DFT results

DFT (r2SCAN) run on MgCo5Ga4 (P4/mmm, tetragonal) finished: net spin moment = 0.00 μB/atom
DFT (r2SCAN) run on ScPd3Zn2 (Cmmm, orthorhombic) finished: net spin moment = 0.00 μB/atom
DFT (r2SCAN) run on GePoO4 (I41/amd) finished: Ge 4s orbital occupancy per atom = 0.5, Ge 4s-band center vs. VBM (occupied states) = -7.19 eV, Ge 4p orbital occupancy per atom = 0.9, Ge 4p-band center vs. VBM (occupied states) = -4.16 eV, Po 6p orbital occupancy per atom = 1.5, Po 6p-band center vs. VBM (occupied states) = -4.87 eV
hybrid DFT (HSE06) run on SrLaTa2O3N3 (P1, triclinic) finished: computed VBM–CBM gap = 2.10 eV
r2SCAN+rVV10 run on KZn2TlSb2 (P-3m1, trigonal) finished: mean Bader effective charge Q_B of K = 0.77 e, mean Bader effective charge Q_B of Zn = 0.23 e, mean Bader effective charge Q_B of Tl = 0.33 e, mean Bader effective charge Q_B of Sb = -0.78 e
DFT (r2SCAN) run on ThCr2Si2-type SrCo2Si2 (I4/mmm, tetragonal) finished: electron-phonon coupling parameter λ_ep = 0.18, proportion of the total e-ph coupling strength λ carried by the three lowest-lying branches = 35 %, T_c = 0.00 K, T_c^aniso = 0.00 K, γ (with electron-phonon mass enhancement) = 4.3 mJ/(K² mol of formula units), Fermi-level density of states g(E_F) summed over spin = 0.31 per eV per atom
DFT (r2SCAN) run on Bi4PdO7 (C2/m) finished: electron density-of-states effective mass = 1.4 m_e, conduction-band effective DOS at 300 K = 4.3e+19 cm^-3, splitting between the lowest and second-lowest conduction bands = 1.81 eV, m_h* = 2.2 m_e, effective hole mass for density of states calculations = 3.8 m_e, effective density of states in the valence band at 300 K = 1.9e+20 cm^-3
hybrid DFT (HSE06) run on Tl4Sb2S5 (Cm) finished: computed VBM–CBM gap = 1.38 eV
DFT (r2SCAN) run on La7Zn (Fm-3m, cubic) finished: real dielectric function ε_1(633 nm) = -21, absorptive part ε_2 of the complex permittivity for 633 nm light = 22
r2SCAN+rVV10 run on KZnNpSe3 (Cmcm) finished: μ_Np = 3.74 Bohr magnetons
r2SCAN with HSE06 band edges run on LuSi/AlGaN2 (10-10) Schottky junction (remark: this method failed its lab check) finished: Schottky barrier Φ_n = 1.75 eV, Schottky barrier Φ_p = 2.43 eV
r2SCAN + spin-orbit coupling run on Ge4SeS3 (P-1, triclinic) (remark: The undoped crystal's own electrons and holes change the coefficient by 10 μV/K or more up to 10¹⁸ per cm³ at 900 K, and the second set's often at heavier doping and lower temperature too. Those values hang on the gap, and on giving electrons and holes the same relaxation time. r2SCAN usually makes a gap too narrow. HSE06 gives these bands a gap of 1.60 eV) finished: thermopower of the undoped material at 600 K assuming DOS-proportional scattering = -469 μV/K, thermopower of the undoped material at 900 K assuming DOS-proportional scattering = -311 μV/K